Simulation summary

compound; symmetry; theory; result
ScAgAl; No. 194; DFT-r2SCAN; "average volume of scandium atoms by Bader partitioning 12.0 Å^3; average volume of silver atoms by Bader partitioning 28.5 Å^3; average volume of aluminum atoms by Bader partitioning 15.6 Å^3"
HgGe4I8; No. 12; r²SCAN+rVV10; "average volume of mercury atoms by Bader partitioning 41.5 Å^3; average volume of germanium atoms by Bader partitioning 19.3 Å^3; average volume of iodine atoms by Bader partitioning 44.6 Å^3"